Simulation summary

orthorhombic hafnium manganese germanide (HfMnGe₂) [Pbam] by DFT-r2SCAN → mean atomic volume 16.0 Å³ per atom
spinel cadmium manganite by DFT-r2SCAN → mean atomic volume 11.9 Å³ per atom